| Crystal | Space group | Functional | Result |
|---|---|---|---|
| Ti5In4Al | P4/mmm | r²SCAN | transport spin polarisation Pt (negative for minority spin) 0.00 %; minimum directional plasma frequency 1.60 eV; max. eigenvalue of the ωp tensor 3.28 eV; ρλ 21.1 10⁻¹⁶ Ω m²; resistivity times electron mean free path along the axis where the product is smallest 15.3 10⁻¹⁶ Ω m²; ρ0λ along the worst transport axis 84.9 10⁻¹⁶ Ω m² |
| cubic AuBe2 | Fd-3m, cubic | r²SCAN | transport spin polarisation Pt (negative for minority spin) 0.00 %; minimum directional plasma frequency 6.24 eV; max. eigenvalue of the ωp tensor 6.24 eV; ρλ 14.8 10⁻¹⁶ Ω m²; resistivity times electron mean free path along the axis where the product is smallest 14.8 10⁻¹⁶ Ω m²; ρ0λ along the worst transport axis 14.8 10⁻¹⁶ Ω m² |
| cubic Ba2BiCdO6 | Fm-3m, cubic | r²SCAN+rVV10 | transport spin polarisation Pt (negative for minority spin) 0.00 %; rms electron velocity at the Fermi level 4.10 10⁵ m/s; minimum directional plasma frequency 2.85 eV; ρλ 25.5 10⁻¹⁶ Ω m²; resistivity times electron mean free path along the axis where the product is smallest 25.5 10⁻¹⁶ Ω m²; ρ0λ along the worst transport axis 25.5 10⁻¹⁶ Ω m² |
| tetragonal AcB4 | P4/mbm, tetragonal | r²SCAN | transport spin polarisation Pt (negative for minority spin) 0.00 %; minimum directional plasma frequency 2.36 eV; max. eigenvalue of the ωp tensor 3.26 eV; ρλ 40.1 10⁻¹⁶ Ω m²; resistivity times electron mean free path along the axis where the product is smallest 27.2 10⁻¹⁶ Ω m²; ρ0λ along the worst transport axis 52.6 10⁻¹⁶ Ω m² |
| tetragonal SiZn4 | I4/m, tetragonal | r²SCAN | transport spin polarisation Pt (negative for minority spin) 0.00 %; minimum directional plasma frequency 9.97 eV; max. eigenvalue of the ωp tensor 10.27 eV; ρλ 7.5 10⁻¹⁶ Ω m²; resistivity times electron mean free path along the axis where the product is smallest 7.2 10⁻¹⁶ Ω m²; ρ0λ along the worst transport axis 7.6 10⁻¹⁶ Ω m² |
| tetragonal Rh6ZnZr | P4/mmm, tetragonal | r²SCAN | transport spin polarisation Pt (negative for minority spin) 0.00 %; minimum directional plasma frequency 4.79 eV; max. eigenvalue of the ωp tensor 4.91 eV; ρλ 9.4 10⁻¹⁶ Ω m²; resistivity times electron mean free path along the axis where the product is smallest 9.4 10⁻¹⁶ Ω m²; ρ0λ along the worst transport axis 9.6 10⁻¹⁶ Ω m² |
| orthorhombic CaCd2Pd | Pnma, orthorhombic | r²SCAN | transport spin polarisation Pt (negative for minority spin) 0.00 %; minimum directional plasma frequency 3.75 eV; max. eigenvalue of the ωp tensor 4.54 eV; ρλ 16.7 10⁻¹⁶ Ω m²; resistivity times electron mean free path along the axis where the product is smallest 14.4 10⁻¹⁶ Ω m²; ρ0λ along the worst transport axis 19.6 10⁻¹⁶ Ω m² |
| rhombohedral Al4Ge2NdNi | R-3m, rhombohedral | r²SCAN | transport spin polarisation Pt (negative for minority spin) 0.00 %; minimum directional plasma frequency 2.66 eV; max. eigenvalue of the ωp tensor 3.75 eV; ρλ 31.1 10⁻¹⁶ Ω m²; resistivity times electron mean free path along the axis where the product is smallest 25.5 10⁻¹⁶ Ω m²; ρ0λ along the worst transport axis 55.3 10⁻¹⁶ Ω m² |
| rhombohedral GaNi3Ti4 | R-3m, rhombohedral | r²SCAN | transport spin polarisation Pt (negative for minority spin) 0.00 %; minimum directional plasma frequency 1.59 eV; max. eigenvalue of the ωp tensor 2.60 eV; ρλ 17.0 10⁻¹⁶ Ω m²; resistivity times electron mean free path along the axis where the product is smallest 13.5 10⁻¹⁶ Ω m²; ρ0λ along the worst transport axis 35.4 10⁻¹⁶ Ω m² |
| orthorhombic PSi6 | Pnma, orthorhombic | r²SCAN | transport spin polarisation Pt (negative for minority spin) 0.00 %; minimum directional plasma frequency 2.87 eV; max. eigenvalue of the ωp tensor 5.32 eV; ρλ 22.5 10⁻¹⁶ Ω m²; resistivity times electron mean free path along the axis where the product is smallest 14.4 10⁻¹⁶ Ω m²; ρ0λ along the worst transport axis 38.2 10⁻¹⁶ Ω m² |